{"formula": "tetragonal intermetallic La2AuZn3Al4", "sg": "#115", "xc": "DFT-r2SCAN", "electric field gradient (EFG) Vzz at lanthanum nuclei [×10²¹ V/m²]": 4.53, "electric field gradient asymmetry η at the lanthanum nucleus": 0.26, "abs(CQ) for La [MHz]": 22.6, "highest nuclear quadrupole resonance frequency of lanthanum [MHz]": 4.80}
{"formula": "GdV(PO4)2", "sg": "C2", "xc": "r2SCAN+U", "vibrational contribution to the free energy at 50 K [meV per atom]": 90, "vibrational contribution to the free energy at 100 K [meV per atom]": 89, "vibrational contribution to the free energy at 200 K [meV per atom]": 81, "vibrational contribution to the free energy at 298 K [meV per atom]": 68, "vibrational contribution to the free energy at 600 K [meV per atom]": -5, "vibrational contribution to the free energy at 1000 K [meV per atom]": -154}
{"formula": "IrPd3B2", "sg": "C2/m", "xc": "DFT-r2SCAN", "incompressibility [GPa]": 197}
{"formula": "tetragonal ScHfTaO6 (scandium hafnium tantalum oxide)", "sg": "#102", "xc": "MACE-MPA-0+D3(BJ) (machine-learned potential)", "polycrystalline shear modulus in the Voigt-Reuss-Hill approximation [GPa]": 96.66, "E_VRH [GPa]": 251.2, "elastic constant C11 [GPa]": 261.4, "elastic constant C12 [GPa]": 187.7, "elastic constant C13 [GPa]": 140.8, "elastic constant C33 [GPa]": 441.0}
{"formula": "O1-nickel dioxide", "sg": "#164", "xc": "SevenNet-0+D3(BJ) (machine-learned potential)", "mean atomic volume [A^3/atom]": 10}
{"formula": "rhombohedral Li2TcI6 (lithium technetium iodide)", "sg": "#148", "xc": "DFT-HSE06", "theoretical VBM–CBM gap [eV]": 1.8}
{"formula": "tetragonal YCo4Sn4Ge2 (yttrium cobalt tin germanide)", "sg": "#121", "xc": "DFT-r2SCAN", "unscreened plasma frequency [eV]": 3.16, "√⟨v_F²⟩ [×10⁵ m/s]": 4.04, "interconnect figure of merit ρλ [×10⁻¹⁶ Ω m²]": 21.0, "plasma frequency along the direction where it is lowest [eV]": 2.70, "maximum Drude plasma frequency [eV]": 3.37, "resistivity scaling figure of merit ρλ for the best axis [×10⁻¹⁶ Ω m²]": 18.9}
{"formula": "monoclinic ThMoTe2O9", "sg": "#15", "xc": "DFT-r2SCAN", "minimum molybdenum–oxygen bond distance d_min [Å]": 1.75, "minimum tellurium–oxygen bond distance d_min [Å]": 1.85, "minimum thorium–oxygen bond distance d_min [Å]": 2.28}
{"formula": "monoclinic intermetallic Ba3SrPt2", "sg": "#12", "xc": "r2SCAN+rVV10", "stiffness coefficient c44 [GPa]": 7.1, "stiffness coefficient c55 [GPa]": 8.5, "stiffness coefficient c66 [GPa]": 9.2, "stiffness coefficient c15 [GPa]": 3.5, "stiffness coefficient c25 [GPa]": 2.3, "stiffness coefficient c35 [GPa]": 6.2}
{"formula": "rhombohedral Mg3Ni5O8 (magnesium nickel oxide)", "sg": "#166", "xc": "r2SCAN+U", "electric field gradient (EFG) Vzz at magnesium nuclei [×10²¹ V/m²]": -0.135, "electric field gradient asymmetry η at the magnesium nucleus": 0.57, "abs(CQ) for Mg [MHz]": 0.650, "highest nuclear quadrupole resonance frequency of magnesium [MHz]": 0.185}
{"formula": "monoclinic Ge2SeTe", "sg": "#8", "case": "(010) face, film 10.1 angstroms in thickness", "xc": "DFT-HSE06", "specific surface energy [J/m2]": 0.3}
{"formula": "orthorhombic In2S2Se", "sg": "#44", "xc": "HISS", "theoretical lowest direct band-gap energy E_dir [eV]": 1.656}
{"formula": "cubic Mg3GaN (magnesium gallium nitride)", "sg": "#221", "case": "(210) face", "xc": "r2SCAN+rVV10", "specific surface energy [J/m2]": 1.3}
{"formula": "Gd2MgTiO6", "sg": "P21/c", "xc": "DFT-r2SCAN", "effective mass of electrons along the crystallographic b axis [mₑ]": 2.4, "conduction-band effective mass at 10° from the c axis [mₑ]": 6.3, "effective mass of electrons at an angle of 10° to the normal of the (100) plane [mₑ]": 18}
{"formula": "tetragonal KNaSmTaO5", "sg": "#129", "case": "V_Na center", "xc": "r2SCAN with HSE06 band edges", "ZPL (e⁻ capture at q = 0) [eV]": 3.93, "reorganisation energy λ for electron capture by a centre of charge 0 [eV]": 1.84, "average vibrational quantum for electron capture by a centre of charge 0 [meV]": 48, "lower bound on the HR factor for electron capture at charge 0": 38.4, "classical NMP barrier (e⁻ capture, initial charge state 0) [eV]": 0.59, "free-to-bound emission peak (radiative electron capture, initial q = 0) [eV]": 2.09}
{"formula": "monoclinic Cr3Te4 (chromium telluride)", "sg": "#12", "xc": "r2SCAN+rVV10", "theoretical Eg (with SOC) [eV]": 0.00}